Computed values

Crystal; Space group; Case; Method; Remark; Result
HfNb₂B₄; Immm, no. 71; -; HSEsol; -; average DOS within approximately ±0.2 eV of the Fermi level 0.132 states/eV per atom
Fe₂Pt; C2/m, no. 12; at p = 9 GPa; DFT (LDA); -; "average DOS within approximately ±0.2 eV of the Fermi level 0.940 states/eV per atom; spin polarization near EF -20.60 %; maximum site-projected spin moment 2.719 μ_B"
CuSbSe; Pmn2₁, no. 31; -; r2SCAN-L; -; average DOS within approximately ±0.2 eV of the Fermi level 0.350 states/eV per atom
Sc₂Ir₃Pb₂; R3m, no. 160; -; optB88-vdW; -; average DOS within approximately ±0.2 eV of the Fermi level 0.386 states/eV per atom
Ca₂Cd₃Cu₂; C2/m, no. 12; +1.6% biaxial strain parallel to (001), zero out-of-plane strain; BLYP; -; average DOS within approximately ±0.2 eV of the Fermi level 0.470 states/eV per atom
Zr₂TiAg; P4/mmm, no. 123; with the lattice vectors of Zr₂TiCu; MS1; -; average DOS within approximately ±0.2 eV of the Fermi level 0.806 states/eV per atom
Ba₂PdAuP₂; P6̄m2, no. 187; at p = 2 GPa; DFT-r2SCAN; doubtful: the average over energy may be far from the value at the Fermi level itself, and can even change the other way; average DOS within approximately ±0.2 eV of the Fermi level 0.191 states/eV per atom
(101̄0) Sc₆PdSi₂ surface; P6̄2m, no. 189; 12.6 Å slab; DFT-r2SCAN; -; average DOS within approximately ±0.2 eV of the Fermi level 1.257 states/eV per atom
LaYPt₂; Amm2, no. 38; (001) in-plane biaxial strain of -0.8%; DFT-HSE06; -; "average DOS within approximately ±0.2 eV of the Fermi level 0.564 states/eV per atom; Fermi velocity averaged over the Fermi surface 5.393 10⁵ m/s; ΔE vs. the undeformed cell 1.375 meV per atom; direction-averaged in-plane stress σip (positive for tension) -1.032 GPa"
V5Mo4Rh; P4/mmm; (110) surface, 4.3 Å film; DFT-PBEsol; -; average DOS within approximately ±0.2 eV of the Fermi level 1.347 states/eV per atom
Cu₂Al₃; I4/mmm, no. 139; -; rMGGAC; -; average DOS within approximately ±0.2 eV of the Fermi level 0.320 states/eV per atom
UAl3; Pm-3m; +0.75% uniaxial strain along [001]; DFT-PBEsol; not the ground state; "average DOS within approximately ±0.2 eV of the Fermi level 1.439 states/eV per atom; spin polarization near EF 48.26 %; maximum site-projected spin moment 1.759 μ_B; ΔE vs. the undeformed cell 0.494 meV per atom; σ (uniaxial, tension positive) 1.081 GPa"
FePt₂Pd; Pmmm, no. 47; -; MS-B86bl; -; "average DOS within approximately ±0.2 eV of the Fermi level 0.882 states/eV per atom; Fermi velocity averaged over the Fermi surface 3.844 10⁵ m/s; spin polarization near EF -5.66 %; maximum site-projected spin moment 3.281 μ_B"
Hf₃SiO; Cmcm, no. 63; -; DFT-PBEsol; -; average DOS within approximately ±0.2 eV of the Fermi level 0.305 states/eV per atom
Gd₄PtHg₂Ga; Pmmm, no. 47; under uniaxial strain of -1.5% in the [010] direction; DFT-PBEsol; -; "average DOS within approximately ±0.2 eV of the Fermi level 0.838 states/eV per atom; spin polarization near EF 1.17 %; maximum site-projected spin moment 7.024 μ_B; ΔE vs. the undeformed cell 0.656 meV per atom; σ (uniaxial, tension positive) -0.723 GPa"
InBiS₂; C2/m, no. 12; -; EV93; -; average DOS within approximately ±0.2 eV of the Fermi level 0.146 states/eV per atom
face-centered cubic gold; -; under uniaxial strain of +1.5% in the [111] direction; DFT-HSE06; -; "average DOS within approximately ±0.2 eV of the Fermi level 0.235 states/eV per atom; Fermi velocity averaged over the Fermi surface 16.32 10⁵ m/s; σ (uniaxial, tension positive) 1.668 GPa"
MoCo₃Si₄; R3, no. 146; +1% biaxial strain parallel to (0001), zero out-of-plane strain; OFR2; -; average DOS within approximately ±0.2 eV of the Fermi level 0.749 states/eV per atom
NbIr8; I4/mmm; -; DFT-HSE06; -; average DOS within approximately ±0.2 eV of the Fermi level 0.635 states/eV per atom
(112̄0) Ba₂AgSi surface; R3m, no. 160; 9.1 Å slab; r2SCAN+SOC; -; average DOS within approximately ±0.2 eV of the Fermi level 0.621 states/eV per atom
LaCuAl₃; I4mm, no. 107; with the lattice vectors of LaAuAl₃; r2SCAN+rVV10; -; average DOS within approximately ±0.2 eV of the Fermi level 0.277 states/eV per atom
Ru7Co; Fm-3m; -1.6% biaxial strain in the (001) plane; WC; -; average DOS within approximately ±0.2 eV of the Fermi level 1.046 states/eV per atom
SrCaAu₂Zn; Imm2, no. 44; uniaxial [001] strain of +2%, laterally clamped; DFT-r2SCAN; -; "average DOS within approximately ±0.2 eV of the Fermi level 0.427 states/eV per atom; ΔE vs. the undeformed cell 2.376 meV per atom; σ (uniaxial, tension positive) 1.499 GPa"
RuPdNi₂; P4/mmm, no. 123; with the lattice vectors of MnPdNi₂; DFT-HSE06; doubtful: it relaxed to a cell whose proportions differ from the given one's by over 8%; "average DOS within approximately ±0.2 eV of the Fermi level 0.551 states/eV per atom; spin polarization near EF -47.32 %; maximum site-projected spin moment 2.426 μ_B"